{"formula": "orthorhombic barium indium oxide", "xc": "r2SCANh", "cell volume V [Å³]": 608.4, "number of formula units Z": 4}
{"formula": "MgCdHgSe3", "sg": "P-4m2, No. 115", "xc": "LDA", "cell volume V [Å³]": 323.4, "number of atoms in the cell": 12}
{"formula": "TlIn3S4", "sg": "I-42m, No. 121", "xc": "vdW-DF", "cell volume V (16 atoms) [Å³]": 468.6, "volume per atom [Å³]": 29.29}
{"formula": "wurtzite MnO", "sg": "P63mc", "xc": "HSE", "remark": "not the ground state", "cell volume V (Z = 2) [Å³]": 54.67}
{"formula": "In4Al3GaN2As6", "sg": "Cm, No. 8", "xc": "GGA-PBEsol", "cell volume V [Å³]": 691.1, "number of formula units Z": 2, "volume per atom [Å³]": 21.60}
{"formula": "Li3Ge", "sg": "Fm-3m", "xc": "WC", "cell volume V [Å³]": 240.8, "number of atoms in the cell": 16, "volume per atom [Å³]": 15.05}
{"formula": "Ca5S4Se", "sg": "C2/m", "xc": "r²SCAN", "cell volume V [Å³]": 473.8, "number of formula units Z": 2}
{"formula": "CuAu-ordered In0.5Ga0.5P", "sg": "P-4m2, No. 115", "xc": "PET-OMat-S+D3(BJ) (machine-learned potential)", "cell volume V [Å³]": 91.10, "number of atoms in the cell": 4}
{"formula": "PtPd2Cu6", "sg": "C2/m, No. 12", "xc": "MACE-MPA-0 (machine-learned potential)", "cell volume V (Z = 2) [Å³]": 238.4, "volume per atom [Å³]": 13.24}
{"formula": "Mo4Cr3WMn4Al4", "sg": "P-43m, No. 215", "xc": "r²SCAN", "remark": "doubtful: the cell isn't fully relaxed", "cell volume V [Å³]": 216.1, "number of atoms in the cell": 16}
{"formula": "ordered Cd0.75Hg0.25Se0.125S0.125Te0.75", "sg": "R3m, No. 160", "xc": "LDA", "cell volume V (hexagonal axes) [Å³]": 1501, "number of atoms in the cell": 48}
{"formula": "CuAl5", "sg": "P4/mmm, No. 123", "xc": "SevenNet-l3i5 (machine-learned potential)", "cell volume V (Z = 1) [Å³]": 92.81}